Ag$_2$HgSiO$_4$ (space group #42), positive charge carriers (holes) by HSE06 + SOC → highest power factor over relaxation time (300 K) 16 ×10¹⁰ W/(m K² s), highest power factor over relaxation time (600 K) 31 ×10¹⁰ W/(m K² s), highest power factor over relaxation time (900 K) 36 ×10¹⁰ W/(m K² s)
C$_6$H$_6$Cl$_2$N$_2$O (space group #2) by N12 (remark: doubtful: it includes the strain energy of another functional's geometry) → formation energy -0.23 eV/atom
neodymium bromide (space group #63) by r2SCAN+rVV10 → mean phonon frequency (Nd) 109 cm-1, mean phonon frequency (Br) 114 cm-1
amorphous silicon calcium oxide (Ca/(Si+Ca) = 0.39) by r2SCAN+rVV10 (remark: a learned potential made the glass) → mean Born charge (Ca) 2.35 e, mean Born charge (O) -1.74 e, mean Born charge (Si) 3.10 e
V2Fe3Ni4 (space group C2/m) by PBEsol+DMFT → largest lasting moment of a d shell in the paramagnet 1.135 μB, largest instantaneous moment of a d shell 2.047 μB, mass enhancement of the quasiparticles 2.025
zirconium silicate (space group #141), As$_{\mathrm{i}}$ diffusion, zircon-type, charge state -1 by HSE → migration barrier (along [0 0 1]) 0.61 eV
PZT 60/40 (space group #35) by r²SCAN → electron effective mass 1.40 m_e
AgCN (space group P6mm) by optB86b-vdW (remark: doubtful: it relaxed to a cell whose proportions differ from the given one's by over 8%) → lowest optical phonon at the zone centre (negative if imaginary) 158.7 cm⁻¹
MgCoGa (space group #74) by r²SCAN → shear modulus 71.1 GPa, Young's modulus 174 GPa, Poisson ratio 0.22, density 5.79 g/cm³, hydrostatic bulk modulus 104 GPa, universal anisotropy index 0.27
Sr2Mg5Ag4 (space group Immm) by r²SCAN → colour CIELAB (L*) 91, colour CIELAB (a*) 0.00, colour CIELAB (b*) 4, colour CIELAB (C*) 4
Ca2RhZn (space group P21/m) by r²SCAN → density 4.31 g/cm³, energy above competing phases -3 meV/atom, cohesive energy 3.19 eV/atom, states at Fermi level 0.36 per eV per atom
MoAlSi (space group #153) by r²SCAN → mean Bader charge (Mo) -0.74 e, mean Bader charge (Al) 1.70 e, mean Bader charge (Si) -0.96 e
Zn7CuO8 (space group P4/mmm), +2% biaxial strain in the (110) plane by HSE → largest spin moment on one atom 0.789 μB
DyCuNiGe$_2$ (space group #119) by PBEsol+SOC → largest spin moment on one atom 4.559 μB, largest orbital moment on one atom, in size 3.017 μB
BaP$_{10}$ (space group #36), point defect Si$_{\mathrm{P}}$, 4a (0, 0.41, 0.22) by r2SCAN with HSE06 band edges (remark: further charges may be stable) → emission width at 300 K (electron capture at charge 0) 0.35 eV
CaLa$_{12}$In$_3$ (space group #123) by r²SCAN → hydrostatic bulk modulus 29.1 GPa
zinc arsenate(001) surface (space group #14), top layer half a layer of Zn, then O, from the bulk band edges by r²SCAN → surface electron affinity 4.32 eV
Zr7Co2Pd2 (space group Imm2) by r²SCAN → electrons per atom (filled shells, Zr 4d) 3.0, band centre from the Fermi level (filled shells, Zr 4d) -1.84 eV, electrons per atom (filled shells, Co 3d) 7.9, band centre from the Fermi level (filled shells, Co 3d) -2.10 eV, electrons per atom (filled shells, Pd 4d) 9.2, band centre from the Fermi level (filled shells, Pd 4d) -3.87 eV
ilmenite-type magnesium titanate, point defect Al$_{\mathrm{Mg}}$ by r2SCAN with HSE06 band edges (remark: further charges may be stable) → unpaired electrons (charge +1) 0.00, unpaired electrons (charge 0) 1
MgHf4N5 (space group Immm), on the lattice of MgTi4N5 by PET-MAD-S 1.6 (machine-learned potential) → shear modulus (Hill average) 231.7 GPa, Young's modulus (Hill average) 592.3 GPa, Poisson's ratio (Hill average) 0.278, longitudinal speed of sound in a polycrystal 7.331 km/s, transverse speed of sound in a polycrystal 4.063 km/s, elastic Debye temperature 634.8 K
Ba$_6$PtAg (space group #38), lattice parameters set to Ca$_6$PtAg values by PET-OMat-S (machine-learned potential) → lowest optical phonon at the zone centre (negative if imaginary) 42.36 cm⁻¹
a-Si$_{0.57}$C$_{0.291}$N$_{0.139}$:H (21 at.% H, mass density 2.408 g cm⁻³) by r2SCAN+rVV10 (remark: a learned potential made the glass) → mean Born charge (C) -2.51 e, mean Born charge (H) -0.52 e, mean Born charge (N) -2.85 e, mean Born charge (Si) 2.25 e
Zr$_6$Al$_2$GaC$_3$ (space group #12), (001) in-plane biaxial strain of -2% by r2SCAN+SOC → volume 16.7 Å³/atom
MoNi$_4$Rh (space group #216) by r²SCAN → interband ε2 (3 eV) 19, interband ε2 (5 eV) 5.8